At the DFT (PBEsol) level, ZrSc2N3 (space group Immm) shows a cell volume (Z = 2) of 136.4 Å³.
According to r2SCAN meta-GGA, Rh6CuGa5 (space group Cmmm) has a cell volume of 320.2 Å³ and a number of formula units Z of 2.
At the r²SCAN+rVV10 level, Pb3SnSeS3 (space group Cm) shows a cell volume (Z = 2) of 422.3 Å³.
At the SCAN level, CsKH2Br4 (space group I422) shows a cell volume of 501.8 Å³ and a number of formula units Z of 2.
At the DFT (PBEsol) level, Sc5Bi4Te (space group Immm) shows a cell volume of 517.5 Å³, a number of atoms in the cell of 20 and a volume per atom of 25.87 Å³.
At the DFT (PBEsol) level, CuCdAlS3 (space group Cm) shows a cell volume (12 atoms) of 240.5 Å³ and a volume per atom of 20.04 Å³.
At the r2SCAN meta-GGA level, Sn2TeS3 (space group C2) shows a cell volume (12 atoms) of 386.8 Å³.
At the DFT-LDA level, Nb (space group I4/mmm) shows a cell volume (2 atoms) of 34.72 Å³.
According to SevenNet-l3i5 (machine-learned potential), CoAl2Si (space group P63/mmc) has a cell volume of 106.7 Å³ and a number of atoms in the cell of 8.
According to DFT (PBEsol), Au2Bi (space group Fd-3m) has a cell volume (24 atoms) of 501.0 Å³ and a volume per atom of 20.87 Å³.
According to DFT (PBE), Sc2Hf5O13 (space group P1) has a cell volume (20 atoms) of 231.8 Å³.
According to DFT (PBE), zincblende SnGe has a cell volume of 240.1 Å³ and a number of formula units Z of 4.
At the r2SCAN meta-GGA level, Mo2O3 (space group R-3c) shows a cell volume (hexagonal axes, Z = 6) of 313.8 Å³ and a volume per atom of 10.46 Å³.
According to r2SCAN meta-GGA, NaMgRhH6 (space group P-31c) has a cell volume (Z = 2) of 188.5 Å³.
According to r²SCAN+rVV10, LiDySe2 (space group R-3m) has a cell volume (hexagonal axes, Z = 3) of 273.1 Å³ and a volume per atom of 22.76 Å³.
According to r2SCAN meta-GGA, Hf5C3Te (space group P-62m) has a cell volume (36 atoms) of 571.7 Å³.
At the r²SCAN+U level, CaFeTaO5 (space group C2/c) shows a cell volume (32 atoms) of 423.4 Å³.
At the HSE06 hybrid DFT level, YAl2N3 (space group Imm2) shows a cell volume of 150.1 Å³, a number of formula units Z of 2 and a volume per atom of 12.51 Å³.
According to r²SCAN+rVV10, LiCrS2 (space group Pnnm) has a cell volume of 118.3 Å³ and a number of formula units Z of 2.
At the SevenNet-l3i5 (machine-learned potential) level, CaPb2O5 (space group C2/c) shows a cell volume of 517.0 Å³, a number of formula units Z of 4 and a volume per atom of 16.16 Å³.
At the r2SCAN meta-GGA level, K2PbSnF6 (space group P4/mmm) shows a cell volume (Z = 1) of 210.8 Å³ and a volume per atom of 21.08 Å³.
According to r2SCAN meta-GGA, WMoIrRh (space group Pmmm) has a cell volume of 58.74 Å³ and a number of formula units Z of 1.
According to DFT-LDA, diamond-cubic germanium (space group Fd-3m) has a cell volume of 174.9 Å³, a number of atoms in the cell of 8 and a volume per atom of 21.86 Å³.
At the r²SCAN+rVV10 level, Hg3V2O8 (space group P21/c) shows a cell volume (Z = 4) of 783.1 Å³.
At the r2SCAN meta-GGA level, SrLuPt2P2 (space group P-3m1) shows a cell volume (Z = 1) of 120.3 Å³ and a volume per atom of 20.05 Å³.
At the r2SCAN meta-GGA level, Ni5Ga3Si2 (space group Cmcm) shows a cell volume of 490.4 Å³ and a number of formula units Z of 4.
At the SCAN+rVV10 level, BaAu2O2 (space group I41/amd) shows a cell volume of 375.6 Å³ and a number of atoms in the cell of 20.
According to vdW-DF3-opt2, SrBiO2Br (space group Cmcm) has a cell volume of 417.8 Å³ and a number of formula units Z of 4.
At the optB88-vdW level, TaZrCGe (space group P-6m2) shows a cell volume (Z = 2) of 123.5 Å³.
According to r2SCAN meta-GGA, Li2MoNF5 (space group P1) has a cell volume of 230.4 Å³ and a number of atoms in the cell of 18.
At the rVV10 level, HfZr2Se3Te3 (space group P31m) shows a cell volume (Z = 1) of 258.3 Å³.
According to HSE06 hybrid DFT, Ca5Ag4Al (space group P4/mmm) has a cell volume (10 atoms) of 262.1 Å³.